DFT results

compound	space group	functional	result
Fr$_{4}$Ca$_{3}$H$_{10}$	I4/mmm, No. 139	DFT-r2SCAN	hole mass (in the ab plane) 0.98 m_e; hole mass (along c) 15 m_e
CaPS$_{4}$	P$\bar{1}$, No. 2	r2SCAN+rVV10	hole mass (at 19° from [111]) 1.8 m_e; hole mass (at 28° from the normal to the ac plane) 5.0 m_e; hole mass (at 13° from [1−1−1]) 12 m_e
FrRbSnO3	C2/c	DFT-r2SCAN	hole mass (along c) 0.74 m_e; hole mass (along b) 34 m_e
K₃Se₈UY₃	R3̄m, No. 166	r2SCAN+rVV10	hole mass (in the ab plane) 8.8 m_e
Sc2OSe2	C2/m	DFT-r2SCAN	hole mass (at 13° from the normal to the bc plane) 0.45 m_e; hole mass (at 13° from c) 0.98 m_e; hole mass (along b) 1.2 m_e
bismuth pyrotitanate	C2/m, No. 12	DFT-r2SCAN	hole mass (at 29° from the normal to the ab plane) 0.86 m_e; hole mass (at 29° from a) 2.8 m_e; hole mass (along b) 8.5 m_e
C$_{6}$H$_{16}$MgO$_{8}$	P2$_{1}$/c, No. 14	r2SCAN+rVV10	hole mass (normal to the ab plane) 6.8 m_e; hole mass (along b) 21 m_e; hole mass (along a) 32 m_e
Cs₂S₆UY₂	C2/m, No. 12	r2SCAN+rVV10	hole mass (along b) 38 m_e
PbPuTiO$_{6}$	P$\bar{3}$1c, No. 163	DFT-r2SCAN	hole mass (in the ab plane) 1.4 m_e; hole mass (along c) 3.9 m_e
K$_{8}$Bi$_{2}$Se	Immm, No. 71	r2SCAN+rVV10	hole mass (along a) 1.0 m_e; hole mass (along c) 4.5 m_e; hole mass (along b) 4.9 m_e
Tl$_{3}$TbBi$_{2}$S$_{6}$	C2/m, No. 12	r2SCAN+rVV10	hole mass (at 5° from c) 0.64 m_e; hole mass (at 5° from the normal to the bc plane) 0.97 m_e; hole mass (along b) 1.1 m_e
CuFe$_{2}$H$_{2}$As$_{2}$O$_{10}$	P$\bar{1}$, No. 2	r2SCAN+U	hole mass (at 11° from b) 4.8 m_e; hole mass (at 9° from [10−1]) 12 m_e
BaBe(PO4)F	Cc	DFT-r2SCAN	hole mass (at 4° from a) 7.6 m_e; hole mass (along b) 9.7 m_e; hole mass (at 4° from the normal to the ab plane) 25 m_e
Ca$_{2}$PCl	C2/c, No. 15	r2SCAN+rVV10	hole mass (at 4° from c) 0.56 m_e; hole mass (along b) 1.6 m_e; hole mass (at 4° from the normal to the bc plane) 2.3 m_e
Na$_{2}$SnS$_{2}$F$_{2}$	C2/m, No. 12	DFT-r2SCAN	hole mass (along b) 0.25 m_e; hole mass (at 10° from [10−1]) 4.8 m_e; hole mass (at 28° from [101]) 14 m_e
Cu$_{2}$FeI$_{4}$	I$\bar{4}$2m, No. 121	r2SCAN+U+rVV10	hole mass (in the ab plane) 2.2 m_e; hole mass (along c) 2.4 m_e
C$_{7}$H$_{5}$LaO$_{7}$S	P$\bar{1}$, No. 2	r2SCAN+rVV10	hole mass (at 12° from [1−1−1]) 5.9 m_e; hole mass (at 17° from [111]) 10 m_e; hole mass (at 16° from [01−1]) 31 m_e
PbFe3(P2O7)2	P21/c	r2SCAN+U	hole mass (along b) 16 m_e
CaMo$_{3}$(BO$_{3}$)$_{4}$	C2, No. 5	r2SCAN+U	hole mass (at 2° from a) 4.0 m_e; hole mass (along b) 5.0 m_e; hole mass (at 2° from the normal to the ab plane) 14 m_e
HoErNCl$_{3}$	C2/m, No. 12	r2SCAN+rVV10	hole mass (along b) 0.80 m_e
SrAuF$_{6}$	P$\bar{1}$, No. 2	DFT-r2SCAN	hole mass (at 4° from [111]) 5.0 m_e; hole mass (at 7° from [11−1]) 28 m_e
Ra3Sc2AmO9	P-3m1	DFT-r2SCAN	hole mass (in the ab plane) 2.3 m_e; hole mass (along c) 6.7 m_e
Tl$_{2}$Cr$_{2}$GeS$_{6}$	C2/m, No. 12	DFT-r2SCAN	hole mass (normal to the ab plane) 0.27 m_e; hole mass (along a) 1.7 m_e; hole mass (along b) 3.5 m_e
La$_{2}$Cu$_{2}$O$_{5}$	P$\bar{1}$, No. 2	DFT-r2SCAN	hole mass (at 23° from a) 2.0 m_e; hole mass (at 8° from [1−10]) 4.0 m_e; hole mass (at 3° from the normal to the ab plane) 22 m_e